Computed values

compound & space group & functional & result & lab value \\
\hline
LiSc7B8O4 & P-3m1 & r2SCAN meta-GGA & shear modulus 124 GPa; Young's modulus E 295 GPa & - \\
CaZrTi2O7 (calcium zirconium titanium oxide) & C2 & r2SCAN meta-GGA & shear modulus 37.3 GPa; Young's modulus E 102 GPa; Poisson's ratio ν 0.36; ρ_calc 3.64 g/cm3; inverse volume compressibility 117 GPa; AU 1.1 & - \\
BaLaAlSiO6 & F-43m & r2SCAN meta-GGA & shear modulus 135 GPa; Young's modulus E 334 GPa & - \\
Sc3Ir2Cu intermetallic & P4/mmm & r2SCAN meta-GGA & shear modulus 67.8 GPa; Young's modulus E 175 GPa; Poisson's ratio ν 0.29; ρ_calc 9.64 g/cm3; inverse volume compressibility 141 GPa; AU 0.09 & - \\
SrCr3Ti4O12 (strontium chromium titanium oxide) & Im-3 & r²SCAN+U & shear modulus 119 GPa; Young's modulus E 303 GPa; Poisson's ratio ν 0.27; ρ_calc 4.91 g/cm3; inverse volume compressibility 218 GPa; AU 0.02 & - \\
Ti3Ta2C4 (titanium tantalum carbide) & P-3m1 & r2SCAN meta-GGA & shear modulus 185 GPa; Young's modulus E 449 GPa & - \\
Gd6Co2Al intermetallic & Immm & r2SCAN meta-GGA & shear modulus 24.3 GPa; Young's modulus E 62.4 GPa; Poisson's ratio ν 0.28; ρ_calc 7.80 g/cm3; inverse volume compressibility 47.2 GPa; AU 0.29 & - \\
Cu2MoO4(SeO3) & P2_1/c & r²SCAN+rVV10 & shear modulus 27.0 GPa; Young's modulus E 70.8 GPa; Poisson's ratio ν 0.31; ρ_calc 4.71 g/cm3; inverse volume compressibility 54.1 GPa; AU 2.9 & density 4.607 g/cm³ (calculated from unit cell, X-ray) \\
Sr24Hf6O35Se & P1 & r2SCAN meta-GGA & shear modulus 45 GPa; Young's modulus E 117 GPa & - \\
LiScIrAs (lithium scandium iridium arsenide) & F-43m & r2SCAN meta-GGA & shear modulus 56 GPa; Young's modulus E 147 GPa & - \\
Rb2NaCo(CN)6 & P2_1/c & r2SCAN meta-GGA & shear modulus 8.3 GPa; Young's modulus E 21.9 GPa; Poisson's ratio ν 0.33; ρ_calc 2.36 g/cm3; inverse volume compressibility 20.9 GPa; AU 0.62 & - \\
Co4PdPt5 intermetallic & P4/mmm & r2SCAN meta-GGA & shear modulus 92.4 GPa; Young's modulus E 245 GPa; Poisson's ratio ν 0.32; ρ_calc 16 g/cm3; inverse volume compressibility 229 GPa; AU 1.5 & - \\